Computed values

* CuNH2 (Cmcm, orthorhombic): optB86b-vdW unit cell volume (Z = 4) 169.0 Å³
* MnMoSeO6 (P21212, orthorhombic): r2SCAN+U+rVV10 volume of the unit cell 228.2 Å³, number of atoms in the cell 18
* BaZn2AlSn intermetallic (Fmm2, orthorhombic): HSE06 conventional cell volume (20 atoms) 488.1 Å³
* YCo2NiB (yttrium cobalt nickel boride) (P4/mmm, tetragonal): BLYP volume of the unit cell (Z = 1) 65.11 Å³
* La2Pt9Al16 intermetallic (Immm, orthorhombic): r2SCAN volume of the unit cell 913.7 Å³, number of formula units Z 2
* Cs2SiAsP (Ima2): r2SCAN cell volume V (Z = 4) 696.6 Å³
* Li4Ni3Ti3Sb2O16 (Cm, monoclinic): r2SCAN+U volume of the conventional unit cell (Z = 2) 582.4 Å³
* ordered Si0.5Ge0.125Sn0.375 (Cm, monoclinic): PET-MAD-S 1.6 (machine-learned potential) unit cell volume (16 atoms) 410.0 Å³, volume per atom 25.63 Å³
* beta-iron monoboride (Pnma, orthorhombic): rev-vdW-DF2 conventional cell volume (Z = 4) 62.96 Å³, volume per atom 7.870 Å³
* CsO3Cl (P21/m, monoclinic): MACE-MPA-0 (machine-learned potential) unit cell volume (10 atoms) 240.0 Å³
* Hf2Zr3TiN6 (P-62m): TM volume of the conventional unit cell 137.4 Å³, number of formula units Z 1, volume per atom 11.45 Å³
* NaYRuH6 (F-43m): TM unit cell volume 331.8 Å³, number of atoms in the cell 36, volume per atom 9.216 Å³